Simulation summary

crystal  space group  method  result
As1 P1 Si1 Zn1  I2₁2₁2₁  r²SCAN  root mean square displacement (RMSD) of silicon atoms along a single axis at 0 K 4.7 pm; root mean square displacement (RMSD) of silicon atoms along a single axis at 300 K 7.8 pm; root mean square displacement (RMSD) of phosphorus atoms along a single axis at 0 K 4.7 pm; root mean square displacement (RMSD) of phosphorus atoms along a single axis at 300 K 7.9 pm; root mean square displacement (RMSD) of zinc atoms along a single axis at 0 K 4.6 pm; root mean square displacement (RMSD) of zinc atoms along a single axis at 300 K 9.5 pm
W2SeS3  Pm  r²SCAN  root mean square displacement (RMSD) of sulfur atoms along a single axis at 0 K 4.3 pm; root mean square displacement (RMSD) of sulfur atoms along a single axis at 300 K 7.3 pm; root mean square displacement (RMSD) of selenium atoms along a single axis at 0 K 3.6 pm; root mean square displacement (RMSD) of selenium atoms along a single axis at 300 K 7.2 pm; root mean square displacement (RMSD) of tungsten atoms along a single axis at 0 K 2.7 pm; root mean square displacement (RMSD) of tungsten atoms along a single axis at 300 K 6.3 pm